Simulation summary

We ran r2SCAN+U on CeScO3 [Pnma] and found that its total magnetic moment per formula unit is 0.00 μB.

When trigonal VInPF₆ [P3] is calculated with TASK (remark: another spin order may be lower), the total magnetic moment per formula unit is 3.00 μB.

When rhombohedral FrRuCl₆ [R3̄] is calculated with HSE12 (remark: not the ground state), the total magnetic moment per formula unit is 3.00 μB.

We ran r²SCAN on monoclinic Ca₂Pd₂O₅ [P2₁/c] and found that its total magnetic moment per formula unit is 0.00 μB.

When CoNiPBr [P3m1] is calculated with LDA (remark: another spin order may be lower), the total magnetic moment per formula unit is 1.94 μB.

When cubic Ni₂₇GaSi₂₆ [Pm3̄m] is calculated with r²SCAN, the total magnetic moment per formula unit is 0.00 μB.

When BiAuO2 [P21/m] is calculated with HSE06, the total magnetic moment per formula unit is 0.00 μB.

We ran PBE+U on rhombohedral MgMnZr₂O₆ [R3] and found that its total magnetic moment per formula unit is 0.00 μB.

When cubic Ti₁₂Ir₃Si [Fm3̄] is calculated with PBEsol, the total magnetic moment per formula unit is 0.00 μB.

We ran PBE on CoAg [P-6m2] (remark: another spin order may be lower) and found that its total magnetic moment per formula unit is 1.75 μB.

When CuV2S4 [Fd-3m] is calculated with revPBE+D3 (remark: in its own antiferromagnetic order), the total magnetic moment per formula unit is 0.00 μB.

When Magnéli phase V5O9 [P-1] is calculated with PBE0 (remark: the magnetic order is undecided), the total magnetic moment per formula unit is 7.0 μB.

We ran HSE06+D3 on monoclinic Tl₂Cu₂GeS₄ [P2/c] and found that its total magnetic moment per formula unit is 0.00 μB.

We ran PBEsol on orthorhombic Re₃Fe₃Ga₂ [Pmmm] (remark: another spin order may be lower) and found that its total magnetic moment per formula unit is 5.97 μB.

When Cs2Ba4Sc20Hf2Ge6N17 [I4/mmm] is calculated with PBEsol, the total magnetic moment per formula unit is 0.00 μB.

We ran r²SCAN on trigonal CaMg₇B₂ [P3m1] and found that its total magnetic moment per formula unit is 0.00 μB.

We ran r²SCAN on hexagonal U₃Cu₂Sb₃ [P6₃/mmc] and found that its total magnetic moment per formula unit is 8.92 μB.

When Ag4Be8Si3O16 [P-3m1] is calculated with HSE06, the total magnetic moment per formula unit is 0.00 μB.

When Mn2VF6 [P-31m] is calculated with r2SCAN+U, the total magnetic moment per formula unit is 7.00 μB.

We ran r²SCAN on monoclinic Hf₆P₂N [C2/m] and found that its total magnetic moment per formula unit is 0.00 μB.

We ran r²SCAN on CaAg2Se2 [P-3m1] and found that its total magnetic moment per formula unit is 0.00 μB.

We ran r2SCAN+rVV10 on trigonal CdHfBr₆ [P3̄1c] and found that its total magnetic moment per formula unit is 0.00 μB.

We ran r²SCAN on monoclinic CaNi₅O₁₀ [C2/m] and found that its total magnetic moment per formula unit is 0.00 μB.

When rhombohedral AgInS₂ [R3̄m] is calculated with r2SCANh, the total magnetic moment per formula unit is 0.00 μB.

When trigonal NaTiWO₄ [P3m1] is calculated with r2SCAN+D3(BJ) (remark: another spin order may be lower), the total magnetic moment per formula unit is 0.71 μB.

We ran DD-r2SCANH on C8H28F6N2O4V2 [P-1] (remark: another spin order may be lower) and found that its total magnetic moment per formula unit is 2.0 μB.

When monoclinic BiBr₃ [C2/m] is calculated with PBE, the total magnetic moment per formula unit is 0.00 μB.

We ran PBEsol on monoclinic Cr₃Se₄ [C2/m] and found that its total magnetic moment per formula unit is 9.52 μB.

We ran r²SCAN on Y6Cu2C [P21/c] and found that its total magnetic moment per formula unit is 0.87 μB.

We ran r²SCAN on trigonal BaGaSiH [P3m1] and found that its total magnetic moment per formula unit is 0.00 μB.

When trigonal Cu₇Sn₆Bi₂ [P3̄m1] is calculated with r²SCAN, the total magnetic moment per formula unit is 0.00 μB.

We ran r2SCAN0 on tetragonal Ag₂GaBS₄ [I4̄] and found that its total magnetic moment per formula unit is 0.00 μB.